Co$_3$O$_2$F$_4$ (space group P$\bar{1}$) by r2SCAN+U => DOS(E$_F$) 0.045 per eV per atom
monoclinic potassium hexafluoroyttrate by r²SCAN => highest phonon frequency ω$_{max}$ 470 cm-1, frequency of the highest longitudinal optical (LO) mode at the Γ point 470 cm-1, average phonon wavenumber 193 cm-1, Θ$_D$ from the first moment of the phonon DOS 371 K, largest phonon DOS gap 104 cm-1, E$_{ZPE}$ 36.0 meV atom⁻¹
Nb$_2$Ni$_2$SiGe (space group Imma) by r²SCAN => V/N 13.9 A^3/atom
I4/mmm Bi2O2Se(103) on P-421m BaSe3(100) by r2SCAN+rVV10 => interface separation energy 0.561 J m-2, d$_{min}$ (film–substrate) 2.56 angstrom, interface dipole potential step ΔV -0.484 eV
Hf$_2$ON$_2$ (space group I4/mmm), Hf$_{i}$ defect by r2SCAN with HSE06 band edges (remark: further charges may be stable) => (+/0) donor level below the conduction band 0.04 eV
Ga$_3$AlP$_4$ (space group P$\bar{4}$3m), holes by r2SCAN + SOC => absolute Seebeck coefficient S(T = 600 K) at doping level N = 1e+18 cm⁻³ 642 μV K⁻¹, absolute Seebeck coefficient S(T = 600 K) at doping level N = 1e+19 cm⁻³ 444 μV K⁻¹, absolute Seebeck coefficient S(T = 600 K) at doping level N = 1e+20 cm⁻³ 252 μV K⁻¹, absolute Seebeck coefficient S(T = 600 K) at doping level N = 1e+21 cm⁻³ 91 μV K⁻¹
ULMOF-2 (Li2BPDC) by r2SCAN+rVV10 shifted to the HSE06 gap => n(0) 1.90, ε$_∞$ 3.60, refractive index n (λ = 589 nm) 2.00, long-wavelength refractive-index anisotropy 0.539, birefringence (λ = 589 nm) 0.697, Abbe no. 11
PdTeO$_3$ (space group P2$_1$/m) by r2SCAN + SOC => spin splitting ΔE$_{VB}$ 0.00 meV, VB spin-splitting coefficient α 0.00 eV Å, spin-orbit-induced spin splitting in the conduction band 0.00 meV, spin-splitting coefficient α$_{CB}$ 0.00 eV Å